crystal & symmetry & functional & result \\
\hline
FeVLiGe & F-43m & r2SCAN & cell volume (Z = 4) 192.3 Å³ \\
V2Ti4ZrN7 & R3m & PBE & cell volume (hexagonal axes, 42 atoms) 406.7 Å³; volume per atom 9.684 Å³ \\
D019 AlTi3 & - & LDA & volume of the conventional unit cell (8 atoms) 124.8 Å³ \\
ZnNi3B2 & C2/m & r2SCAN & conventional cell volume 220.3 Å³; number of atoms in the cell 24 \\
ordered MgAs0.5Sb1.5 & Cmc2_1 & PBEsol & unit cell volume (24 atoms) 767.0 Å³ \\
Ta2Rb3AsS11 & Cc & PBE & cell volume (Z = 4) 1951 Å³ \\
HgNiYGe2 & I-4m2 & r2SCAN & cell volume V (10 atoms) 185.9 Å³ \\
Ba2SrMg6N6 & P-31m & PBEsol & unit cell volume (15 atoms) 226.9 Å³; volume per atom 15.13 Å³ \\
La2Tl2Sb2O & Imm2 & PBE & conventional cell volume 408.2 Å³; number of formula units Z 2 \\
GaInAsSb & Pm & PET-OMAD-S (machine-learned potential) & unit cell volume 227.4 Å³; number of atoms in the cell 8 \\
Pd2AgY3Si2Ge & Amm2 & PBEsol & cell volume V 337.2 Å³; number of formula units Z 2; volume per atom 18.73 Å³ \\
SrPb3O4 & Pm-3m & SevenNet-l3i5 (machine-learned potential) & unit cell volume (Z = 1) 143.6 Å³; volume per atom 17.95 Å³ \\
Pb3GeSn2 & Imm2 & PBE & unit cell volume (12 atoms) 460.1 Å³; volume per atom 38.35 Å³ \\
Zr4Hf2C3S3 & C2/c & r2SCAN & unit-cell volume (48 atoms) 734.4 Å³ \\
Zn2Be2LiP3 & R-3m & r2SCAN & unit-cell volume (hexagonal axes) 375.1 Å³; number of atoms in the cell 24; volume per atom 15.63 Å³ \\
PaKCs2S4 & P2/m & r2SCAN+rVV10 & unit cell volume 255.4 Å³; number of formula units Z 1 \\